Calculated properties

When ordered Mg0.5Hg0.5O [R-3m] is calculated with GLLB-SC, the calculated minimum direct gap minus fundamental gap from GLLB-SC is 0.48 eV. When YAlTe3 (yttrium aluminum telluride) [Cmc2_1] is calculated with GLLB-SC, the calculated minimum direct gap minus fundamental gap from GLLB-SC is 0.00 eV.